Computed values

formula; symmetry; theory; remark; result
NbNS; Pmmn; r²SCAN; -; unit cell volume (6 atoms) 107.7 Å³
WMoN₂; #44; r²SCAN; -; "unit cell volume 81.47 Å³; number of formula units Z 2"
scheelite-type ZrGeO₄; -; PET-OMAD-S (machine-learned potential); -; "unit cell volume 249.3 Å³; number of atoms in the cell 24"
ScMgRhPd; #216; r²SCAN; -; unit cell volume (Z = 4) 257.9 Å³
Sn₃S₂Se₄; #164; rVV10; -; unit cell volume (Z = 1) 234.7 Å³
LaYHgZn; #216; PBEsol+SOC; -; unit cell volume (Z = 4) 402.5 Å³
lacunar spinel GaV₄Se₈; #216; rev-vdW-DF2; -; "unit cell volume 1048 Å³; number of formula units Z 4"
Mn₂ZnC; #166; r²SCAN; doubtful; unit cell volume (hexagonal axes, Z = 3) 135.4 Å³
AlAs; #136; optPBE-vdW; -; "unit cell volume (Z = 4) 199.0 Å³; volume per atom 24.88 Å³"
HfCoSi; #216; PET-OMat-S (machine-learned potential); -; "unit cell volume 193.3 Å³; number of formula units Z 4; volume per atom 16.11 Å³"
ScPtCuIn; F-43m; r²SCAN; -; "unit cell volume 271.0 Å³; number of atoms in the cell 16; volume per atom 16.94 Å³"
WP; #187; r²SCAN; -; unit cell volume (2 atoms) 28.92 Å³